Calculated properties

Zr8Rh2FeNi [No. 89] (1/1 superlattice) was studied in DFT-PBEsol, where its mean atomic volume equals 18.5 Å³/atom.
Within HSE03, PdNiAuIn [No. 47] ((001) plane strained biaxially by -2%) is found to have a mean atomic volume of 15.3 Å³/atom.
W2ReS4Se2 [Cm] (at 4 GPa) was studied in rev-vdW-DF2, where its mean atomic volume equals 17.4 Å³/atom.
Within DFT (r2SCAN), La3MgC4 [No. 12] is found to have a mean atomic volume of 17.9 Å³/atom.
VFe6Al5 [No. 10] was studied in DFT (r2SCAN), where its mean atomic volume equals 12.2 Å³/atom.
Within rev-vdW-DF2, Ge7SiC8 [R3m] (at 1 GPa) is found to have a mean atomic volume of 12.4 Å³/atom.
Within DFT (r2SCAN), K2Ag2PbF6 [C2/m] is found to have a mean atomic volume of 18.5 Å³/atom.
Within r2SCAN+rVV10, PtTeSe [P21/m] is found to have a mean atomic volume of 23.0 Å³/atom.
Within DFT (r2SCAN), Pd2Cu3 [P4/m] is found to have a mean atomic volume of 12.9 Å³/atom.
Within PET-OMat-S (machine-learned potential), Ti2ZnN [No. 63] is found to have a mean atomic volume of 12.8 Å³/atom.
Within r2SCAN+rVV10, BeSb2 [No. 141] is found to have a mean atomic volume of 25.8 Å³/atom.
Fe2PaVO8 [No. 119] was studied in r2SCAN+U, where its mean atomic volume equals 12.0 Å³/atom.